First-principles data

Mn2Pd4InPb in R-3m was studied in MACE-MPA-0 (machine-learned potential), where its volume equals 17.0 Å³ per atom.
Within SCAN+rVV10, CsTe in Pbam is found to have a volume of 44.2 Å³ per atom.
CoNiAl2 in Amm2 was studied in PBEsol, where its volume equals 12.1 Å³ per atom.
Sc3PuS6 in P21/m was studied in r2SCAN, where its volume equals 20.6 Å³ per atom.
Na2BaCoO4 in I-42m was studied in r2SCAN+U, where its volume equals 14.8 Å³ per atom.
Ca2IrGa3 in R-3m was studied in r2SCAN, where its volume equals 18.7 Å³ per atom.
SrSbN in P21/m was studied in r2SCAN, where its volume equals 24.1 Å³ per atom.
HfTiZnIn in P4mm was studied in TPSS, where its volume equals 18.0 Å³ per atom.